Simulation summary

MACE-MPA-0+D3(BJ) (machine-learned potential) run on AgAuAlAsS4 (space group P1) finished: Debye temperature Θ_D from the average sound velocity = 195.7 K
HSE06 run on Al2AgO3Br (space group Cm) finished: Debye temperature Θ_D from the average sound velocity = 297.6 K
PBEsol run on Ga2CuTe4 (space group I-42m), relaxed from I-42m finished: Debye temperature Θ_D from the average sound velocity = 179.8 K
HSE06 run on Al2PtRu (space group P4/mmm) finished: Debye temperature Θ_D from the average sound velocity = 482.4 K
PET-OMAD-S (machine-learned potential) run on ordered GaP0.6As0.4 (space group Imm2) finished: Debye temperature Θ_D from the average sound velocity = 358.2 K
PBEsol run on SnNbTiHf (space group P4mm) finished: Debye temperature Θ_D from the average sound velocity = 296.8 K
PBEsol run on AgScLa2 (space group P4mm) finished: Debye temperature Θ_D from the average sound velocity = 199.0 K
PBEsol run on Bi2Ba (space group C2/m) finished: Debye temperature Θ_D from the average sound velocity = 124.4 K
PBEsol run on Ta5Sb (space group P2/m) finished: Debye temperature Θ_D from the average sound velocity = 263.5 K
PBEsol run on In5Lu3 (space group Cmmm) finished: Debye temperature Θ_D from the average sound velocity = 216.9 K
MACE-MPA-0 (machine-learned potential) run on Ni3Ir3ZrHf (space group Pmm2), (1+1) SL finished: Debye temperature Θ_D from the average sound velocity = 381.2 K
PBEsol run on Zn2CdMg2O5 (space group Imm2) finished: Debye temperature Θ_D from the average sound velocity = 382.5 K